First-principles data

| Crystal | Symmetry | Method | Remark | Result |
|---|---|---|---|---|
| K₂RbP | Pm-3m, #221 | PBEsol | - | conventional cell volume (Z = 4) 624.6 Å³ |
| UAu2 | P6/mmm | PBEsol | not the ground state | conventional cell volume (3 atoms) 58.07 Å³; volume per atom 19.36 Å³ |
| CuSc₂Si₂ | C2/m, #12 | r2SCAN | - | conventional cell volume 330.6 Å³; number of formula units Z 4; volume per atom 16.53 Å³ |
| Sn₃Si₃N₈ | Pm, #6 | PBEsol | - | conventional cell volume 185.2 Å³; number of formula units Z 1 |